Calculated properties

Within r2SCAN+U, CuMg₁₄NiO₁₆ [Pmmm] is found to have a cell volume (32 atoms) of 297.3 Å³. Within r²SCAN, Ga₂Al₂As₃P [Fmm2] is found to have a cell volume of 710.2 Å³, a number of formula units Z of 4 and a volume per atom of 22.19 Å³. Zn2PN3 [Cmc21] was studied in PET-OMAD-S (machine-learned potential), where its cell volume (Z = 4) equals 249.9 Å³. La₄In₂O [I4/mmm] was studied in r²SCAN, where its cell volume equals 424.0 Å³, its number of atoms in the cell equals 14 and its volume per atom equals 30.29 Å³. Within MACE-MPA-0 (machine-learned potential), Sc₄Bi₂O [I4/mmm] is found to have a cell volume of 294.5 Å³, a number of atoms in the cell of 14 and a volume per atom of 21.04 Å³. KIrTe₂ [P3̄m1] was studied in r2SCAN+rVV10, where its cell volume equals 110.9 Å³ and its number of atoms in the cell equals 4. YInGe₂O₇ [C2] was studied in PBEsol, where its cell volume equals 294.8 Å³ and its number of atoms in the cell equals 22. Within TPSS, NiAs-type PtSn [P63/mmc] is found to have a cell volume of 81.42 Å³ and a number of atoms in the cell of 4. Within r²SCAN, VPd₃ [Pm3̄m] is found to have a cell volume of 58.52 Å³, a number of formula units Z of 1 and a volume per atom of 14.63 Å³. Heusler Pd₂HfAl was studied in vdW-DF2, where its cell volume equals 283.0 Å³, its number of formula units Z equals 4 and its volume per atom equals 17.69 Å³. Li₇Nd₂Te₆ [R3m] was studied in r²SCAN, where its cell volume (hexagonal axes) equals 1219 Å³ and its number of formula units Z equals 3. K₂CaZn₂Te₄ [C2/m] was studied in LDA, where its cell volume (18 atoms) equals 539.5 Å³ and its volume per atom equals 29.97 Å³.